Task: estimate the r2SCAN result for PtIn3Ga3Ge2 in P-62m.
Answer: energy above hull 123 meV/atom, cohesive energy 3.33 eV/atom, states at Fermi level 0.39 per eV per atom, unenhanced Sommerfeld coefficient 8.28 mJ/(mol K²), density 8.27 g/cm³ and formation energy with spin-orbit coupling -0.085 eV/atom

Task: estimate the r²SCAN+U result for MnPO4 in C2/c.
Answer: isochoric heat capacity (50 K) 9.6 J/(mol K), isochoric heat capacity (100 K) 34.2 J/(mol K), isochoric heat capacity (200 K) 72.6 J/(mol K), isochoric heat capacity (298 K) 96.0 J/(mol K), isochoric heat capacity (600 K) 129.0 J/(mol K) and isochoric heat capacity (1000 K) 141.6 J/(mol K)

Q: What does r2SCAN give for Ag7ZnF12 in R-3?
A: The isochoric heat capacity (50 K) is 172 J/(mol K), the isochoric heat capacity (100 K) is 306 J/(mol K), the isochoric heat capacity (200 K) is 424 J/(mol K), the isochoric heat capacity (298 K) is 460 J/(mol K), the isochoric heat capacity (600 K) is 488 J/(mol K) and the isochoric heat capacity (1000 K) is 496 J/(mol K).

Q: What does PBEsol+DMFT at 600 K with a fixed double counting give for Heusler Co2VAl?
A: The magnetic ions' share of the states at the poorer edge of the gap by DMFT, taken as 0 if there is no gap or a wide band sets it is 0.00 % and the electronic heat capacity coefficient by DMFT is 37.2 mJ/(mol K²).

Task: estimate the PBEsol+DMFT result for BaMn3As3 in P6_3/m.
Answer: electronic heat capacity coefficient γ 55.405 mJ/(mol K²)

Q: What does PBEsol+DMFT give for In4Co4BiSb3 in P-43m?
A: The electronic heat capacity coefficient γ is 16.82 mJ/(mol K²).

Q: What does r2SCAN give for Ca2CuAl2 in Immm?
A: The energy above hull is 47 meV/atom, the cohesive energy is 3.30 eV/atom, the states at Fermi level is 0.44 per eV per atom, the unenhanced Sommerfeld coefficient is 5.20 mJ/(mol K²) and the density is 2.86 g/cm³.

Task: estimate the r²SCAN+U result for CeNbO4 in C2/c.
Answer: isochoric heat capacity (50 K) 21.0 J/(mol K), isochoric heat capacity (100 K) 54.0 J/(mol K), isochoric heat capacity (200 K) 95.4 J/(mol K), isochoric heat capacity (298 K) 116.4 J/(mol K), isochoric heat capacity (600 K) 139.2 J/(mol K) and isochoric heat capacity (1000 K) 145.8 J/(mol K)

Task: estimate the r2SCAN result for CrCoRuGe in F-43m.
Answer: energy above hull 80 meV/atom, cohesive energy 4.72 eV/atom, states at Fermi level 0.55 per eV per atom, unenhanced Sommerfeld coefficient 5.16 mJ/(mol K²) and density 9.43 g/cm³

Task: estimate the r2SCAN result for HfPtAuZn in F-43m.
Answer: energy above hull 87 meV/atom, cohesive energy 4.91 eV/atom, states at Fermi level 0.44 per eV per atom, unenhanced Sommerfeld coefficient 4.12 mJ/(mol K²), density 15.63 g/cm³ and formation energy with spin-orbit coupling -0.677 eV/atom

Task: estimate the r2SCAN result for Sc4IrGa3 in Pmm2.
Answer: energy above hull 38 meV/atom, cohesive energy 4.72 eV/atom, states at Fermi level 0.63 per eV per atom, unenhanced Sommerfeld coefficient 11.92 mJ/(mol K²), density 6.33 g/cm³ and formation energy with spin-orbit coupling -0.752 eV/atom

Task: estimate the r2SCAN result for LiRhIn2 in Fm-3m.
Answer: energy above hull 0.0 meV/atom, cohesive energy 3.45 eV/atom, states at Fermi level 0.35 per eV per atom, unenhanced Sommerfeld coefficient 3.28 mJ/(mol K²) and density 8.35 g/cm³

Task: estimate the r²SCAN, harmonic, at constant volume result for Ca8Mg8(NO4)(AsO4)7F8 in C2.
Answer: harmonic heat capacity at 298 K by r2SCAN 1178 J/(mol K)

Q: What does r²SCAN+rVV10, harmonic, at constant volume give for RbZr2SeS3 in Cmcm?
A: The harmonic heat capacity at 298 K by r2SCAN is 162.4 J/(mol K).

Task: estimate the PBEsol+DMFT result for Mo4TaN4 in I4/m.
Answer: electronic heat capacity coefficient γ 7.389 mJ/(mol K²)

Task: estimate the r²SCAN+rVV10 result for Pd5RhSe12 in C2/m.
Answer: energy above hull 21 meV/atom, cohesive energy 3.70 eV/atom, states at Fermi level 0.17 per eV per atom, unenhanced Sommerfeld coefficient 7.0 mJ/(mol K²) and density 7.04 g/cm³

Task: estimate the r²SCAN+rVV10 result for Zr30.1Mg4.5Sr3O51.8N10.6 glass (remark: a learned potential made the glass).
Answer: vibrational entropy at 300 K 2.32 k_B per atom and zero-point energy 67.1 meV/atom

Q: What does PBEsol+DMFT give for HfZrMoZn in P4mm?
A: The electronic heat capacity coefficient γ is 9.064 mJ/(mol K²).

Task: estimate the PET-OMat, harmonic, on a structure that the potential relaxed and DFT didn't result for FeScTaO5 in P2_1/c.
Answer: ratio of the lowest phonon gap's upper edge to its lower (1 if there is no gap) by a learned potential 1.05, zero-point energy by a learned potential 62.8 meV per atom and vibrational entropy at 298 K by a learned potential 165.6 J/(mol K)

Q: What does PBEsol+DMFT give for Ta2Cr2AlC3 in P63/mmc (-0.5% biaxial strain in the (0001) plane)?
A: The electronic heat capacity coefficient γ is 19.056 mJ/(mol K²).

Q: What does r2SCAN give for RhPt6Au in P4/mmm?
A: The energy above hull is 25 meV/atom, the cohesive energy is 5.36 eV/atom, the states at Fermi level is 1.02 per eV per atom, the unenhanced Sommerfeld coefficient is 19.20 mJ/(mol K²), the density is 19.78 g/cm³ and the formation energy with spin-orbit coupling is 0.012 eV/atom.

Task: estimate the PET-OMAD-S (machine-learned potential) result for BeCdSn2As4 in I-4.
Answer: lowest optical phonon at the zone centre (negative if imaginary) 55.82 cm⁻¹, mean linear thermal expansion coefficient at 300 K 5.309 10⁻⁶/K, mean Grüneisen parameter at 300 K 0.600, heat capacity at constant pressure at 300 K 183.92 J/(mol K) and entropy at 298.15 K 280.80 J/(mol K)

Task: estimate the PBEsol+DMFT result for Zr2MnRh in P4/mmm.
Answer: electronic heat capacity coefficient γ 2.768 mJ/(mol K²)

Q: What does r2SCAN give for Ti8Rh7Al15 in Imm2?
A: The energy above hull is 0.0 meV/atom, the cohesive energy is 5.15 eV/atom, the states at Fermi level is 0.54 per eV per atom, the unenhanced Sommerfeld coefficient is 37.8 mJ/(mol K²) and the density is 5.58 g/cm³.

Task: estimate the r2SCAN result for TiNb4Mo in P-3m1.
Answer: energy above hull 48 meV/atom, cohesive energy 6.01 eV/atom, states at Fermi level 1.30 per eV per atom, unenhanced Sommerfeld coefficient 18.30 mJ/(mol K²) and density 8.24 g/cm³

Task: estimate the PBEsol+DMFT result for B2 VRu (pressure: 12 GPa).
Answer: electronic heat capacity coefficient γ 9.100 mJ/(mol K²)

Q: What does PBEsol+DMFT give for Sr2NiCuAs2 in P-6m2?
A: The electronic heat capacity coefficient γ is 7.290 mJ/(mol K²).

Task: estimate the r2SCAN result for LaIrAl5 in P4/mmm.
Answer: energy above hull 73 meV/atom, cohesive energy 4.77 eV/atom, states at Fermi level 0.24 per eV per atom, unenhanced Sommerfeld coefficient 3.92 mJ/(mol K²), density 5.71 g/cm³ and formation energy with spin-orbit coupling -0.617 eV/atom

Task: estimate the r2SCAN result for ZrTi3Nb in C2/m.
Answer: energy above hull 97 meV/atom, cohesive energy 5.14 eV/atom, states at Fermi level 1.34 per eV per atom, unenhanced Sommerfeld coefficient 15.80 mJ/(mol K²) and density 5.81 g/cm³

Task: estimate the PBEsol+DMFT result for Cr5Ge3C in P6_3/mcm (-3.6% strain applied along the [0001] axis).
Answer: electronic heat capacity coefficient γ 40.284 mJ/(mol K²)

Task: estimate the PBEsol+DMFT result for ScTa4Fe5 in P4/mmm.
Answer: electronic heat capacity coefficient γ 58.42 mJ/(mol K²)

Task: estimate the PBEsol+DMFT result for TiCrB4 in P6/mmm (same cell size and shape as MnCrB4).
Answer: electronic heat capacity coefficient γ 9.816 mJ/(mol K²)